DFT results

compound; symmetry; theory; E_above_hull [meV/atom]; ρ [g/cm³]
MgCrP2O7; P-1, No. 2; r2SCAN+U; 11; 3.42